First-principles data

| Crystal | Symmetry | System | Method | Result |
|---|---|---|---|---|
| SrMo2O4(AsO4)2 | P2_1/c | negative charge carriers (e⁻) | r2SCAN+SOC | Seebeck coefficient at 600 K (doping 1e+18 per cm³) -768 μV/K; Seebeck coefficient at 600 K (doping 1e+19 per cm³) -569 μV/K; Seebeck coefficient at 600 K (doping 1e+20 per cm³) -372 μV/K; Seebeck coefficient at 600 K (doping 1e+21 per cm³) -181 μV/K |
| ordered MgTe0.5Se0.5 | P3m1 | negative charge carriers (e⁻) | HSE06+SOC | Seebeck coefficient at 600 K (doping 1e+18 per cm³) -388 μV/K; Seebeck coefficient at 600 K (doping 1e+19 per cm³) -200 μV/K; Seebeck coefficient at 600 K (doping 1e+20 per cm³) -64 μV/K |